Calculated properties

r2SCAN+rVV10 predicts that Zr3Si(110) on top of BiTaO4(010) (remark: this method failed a lab check: work of separation) has a separation work of 2.83 J/m².
r2SCAN meta-GGA gives rhombohedral V3Fe4Ga (space group R-3m, #166) a saturation magnetic polarisation J_s of 0.57 T and a spin polarisation at the Fermi level of -6 %.